tetragonal Cs$_{2}$Ag$_{2}$TiS$_{4}$ in No. 132 by B3LYP → calculated least direct gap 3.36 eV
MnP-type PdGe in Pnma by optB88-vdW → formation energy -0.42 eV per atom